DFT results

Crystal  Space group  Method  Remark  Result  expt.
Y3CuAl3Ge2  P-62m  DFT (r2SCAN)  -  energy above hull (E_hull) 0.0 meV atom⁻¹; cohesive energy E_c 4.60 eV per atom; total DOS at the Fermi energy 0.37 per eV per atom; Sommerfeld parameter γ from the bare DOS at E_F 7.92 mJ/(mol K²); ρ 5.23 g/cm3  -
Cu2PuRb2Te4  C2/m, No. 12  r²SCAN+rVV10  -  energy above hull (E_hull) 7 meV atom⁻¹; cohesive energy E_c 3.54 eV per atom; total DOS at the Fermi energy 0.45 per eV per atom; Sommerfeld parameter γ from the bare DOS at E_F 9.54 mJ/(mol K²); ρ 6.23 g/cm3; formation energy per atom including spin-orbit coupling -0.915 eV per atom  -
amorphous 95.8HfO2-4.2Al2O3 (mol%)  -  r²SCAN+rVV10  a learned potential made the glass  vibrational entropy S_vib at 300 K 2.39 k_B per atom; zero-point energy per atom 69.1 meV atom⁻¹  -
CoCu4Nb  F-43m, No. 216  PBEsol+DMFT  -  Sommerfeld parameter γ 4.926 mJ/(mol K²)  -
Ge3Rh3Ta  Pnma, No. 62  PET-MAD, harmonic, at constant volume, on a structure that the potential relaxed and DFT didn't  -  harmonic phonon heat capacity at 298 K calculated with a machine-learned potential 165.2 J/(mol K)  -
Rh3Ti  P6_3/mmc, No. 194  PBEsol+DMFT  -  Sommerfeld parameter γ 8.696 mJ/(mol K²)  Rh3Ti (Pm-3m): Sommerfeld coefficient 11.4 mJ/(mol K²) (low-temperature specific heat)
La6Co2Pd  P-31m  r²SCAN+rVV10  -  energy above hull (E_hull) 132 meV atom⁻¹; cohesive energy E_c 4.51 eV per atom; total DOS at the Fermi energy 1.03 per eV per atom; Sommerfeld parameter γ from the bare DOS at E_F 21.87 mJ/(mol K²); ρ 6.12 g/cm3  -
Te8Ti3V  R-3m, No. 166  r²SCAN+rVV10  -  energy above hull (E_hull) 37 meV atom⁻¹; cohesive energy E_c 4.03 eV per atom; total DOS at the Fermi energy 0.44 per eV per atom; Sommerfeld parameter γ from the bare DOS at E_F 12.6 mJ/(mol K²); ρ 6.03 g/cm3; formation energy per atom including spin-orbit coupling -0.720 eV per atom  -
Ba5InSi2  I4/mcm  DFT (r2SCAN)  -  energy above hull (E_hull) 4 meV atom⁻¹; cohesive energy E_c 3.22 eV per atom; total DOS at the Fermi energy 0.48 per eV per atom; Sommerfeld parameter γ from the bare DOS at E_F 8.96 mJ/(mol K²); ρ 4.37 g/cm3  -
CoIn2Ni9  P4/mmm, No. 123  PBEsol+DMFT  -  Sommerfeld parameter γ 142.3 mJ/(mol K²)  -
AlBa2Te4  P2_1/m, No. 11  r²SCAN+rVV10  -  energy above hull (E_hull) 17 meV atom⁻¹; cohesive energy E_c 4.03 eV per atom; total DOS at the Fermi energy 0.07 per eV per atom; Sommerfeld parameter γ from the bare DOS at E_F 1.19 mJ/(mol K²); ρ 5.29 g/cm3; formation energy per atom including spin-orbit coupling -1.419 eV per atom  -
Ca2S3Sr  P-3m1, No. 164  DFT (r2SCAN)  -  lowest optical phonon frequency at Γ (imaginary shown as negative) 105.8 cm-1; average linear CTE at 300 K 12.87 10⁻⁶/K; linear thermal expansion coefficient perpendicular to the c axis at 300 K 12.90 10⁻⁶/K; linear thermal expansion coefficient parallel to the c axis at 300 K 12.79 10⁻⁶/K; Grüneisen γ(300 K) 1.434; Cp (300 K) 141.54 J/(mol K)  -
CaCo2GeN  Cmcm, No. 63  DFT (r2SCAN)  -  energy above hull (E_hull) 0.0 meV atom⁻¹; cohesive energy E_c 4.55 eV per atom; total DOS at the Fermi energy 0.32 per eV per atom; Sommerfeld parameter γ from the bare DOS at E_F 3.80 mJ/(mol K²); ρ 6.01 g/cm3  -
AsBa2Rh  P2_1/m, No. 11  r²SCAN+rVV10  -  energy above hull (E_hull) 67 meV atom⁻¹; cohesive energy E_c 4.18 eV per atom; total DOS at the Fermi energy 0.07 per eV per atom; Sommerfeld parameter γ from the bare DOS at E_F 0.64 mJ/(mol K²); ρ 6.35 g/cm3  -
Zr6Ru7Ga16  Fm-3m  DFT (r2SCAN)  -  energy above hull (E_hull) 64 meV atom⁻¹; cohesive energy E_c 4.79 eV per atom; total DOS at the Fermi energy 0.42 per eV per atom; Sommerfeld parameter γ from the bare DOS at E_F 28.7 mJ/(mol K²); ρ 8.42 g/cm3  -
strontium orthogermanate (Sr2GeO4)  P2_1/c, No. 14  DFT (r2SCAN)  -  vib. entropy (50 K) 14.0 J/(mol K); vib. entropy (100 K) 49.7 J/(mol K); vib. entropy (200 K) 117.6 J/(mol K); vib. entropy (298 K) 169.4 J/(mol K); vib. entropy (600 K) 276.5 J/(mol K); vib. entropy (1000 K) 361.9 J/(mol K)  -